CdSiN2 [I-42d] | AFQMC | cohesive energy E<sub>c</sub> 4.625 eV atom⁻¹
Sr3Zn [P4/mmm] | DFT-r2SCAN | cohesive energy E<sub>c</sub> 1.80 eV atom⁻¹ | ρ<sub>calc</sub> 3.25 g/cm³
Tl<sub>4</sub>Te<sub>2</sub>Se<sub>5</sub> [Cm] | r2SCAN+rVV10 | cohesive energy E<sub>c</sub> 2.77 eV atom⁻¹ | ρ<sub>calc</sub> 7.06 g/cm³ | energy of formation including the spin-orbit interaction -0.182 eV atom⁻¹
NpSe [Fm-3m] | r2SCAN+rVV10 | cohesive energy E<sub>c</sub> 5.51 eV atom⁻¹ | ρ<sub>calc</sub> 10.31 g/cm³ | energy of formation including the spin-orbit interaction -1.601 eV atom⁻¹
Li<sub>2</sub>ScNpTe<sub>4</sub> [P2/m] | r2SCAN+rVV10 | cohesive energy E<sub>c</sub> 4.12 eV atom⁻¹ | ρ<sub>calc</sub> 6.01 g/cm³ | energy of formation including the spin-orbit interaction -1.287 eV atom⁻¹
GeSi<sub>5</sub>C<sub>6</sub> [P31m] | AFQMC | cohesive energy E<sub>c</sub> 6.327 eV atom⁻¹
Mn2N [Cmcm] | DFT-r2SCAN | cohesive energy E<sub>c</sub> 4.11 eV atom⁻¹ | ρ<sub>calc</sub> 6.23 g/cm³; vs experiment: Mn2N (phase not stated): density 6.51 g/cm³ (X-ray)
TiS<sub>2</sub>I<sub>2</sub> [C2/m] | r2SCAN+rVV10 | cohesive energy E<sub>c</sub> 3.67 eV atom⁻¹ | ρ<sub>calc</sub> 4.21 g/cm³ | energy of formation including the spin-orbit interaction -0.868 eV atom⁻¹